Calculated properties

Na2AuP (Cmcm) | r2SCAN | r2SCAN product of volumetric thermal expansion coefficient and isothermal bulk modulus at 300 K 3.03 MPa/K
BaGeF6 (R-3m) | r2SCAN | r2SCAN product of volumetric thermal expansion coefficient and isothermal bulk modulus at 300 K 3.40 MPa/K